Calculated properties

* rhombohedral Rb₂Pu₃TiO₁₂ (rubidium plutonium titanium oxide) (R3̄m, #166): r²SCAN hull distance 114 meV per atom, atomization energy per atom 5.42 eV per atom, density 6.21 g/cm³, formation energy E_f calculated with spin–orbit coupling (SOC) -2.725 eV per atom
* rhombohedral intermetallic MgGa₂ (R3̄m, #166): TM formation enthalpy 0.1 eV per atom [lab value: MgGa2 (phase not stated): formation enthalpy = -27.72 kJ/mol (derived from measured fusion and liquid mixing enthalpies, fusion and mixing calorimetry)]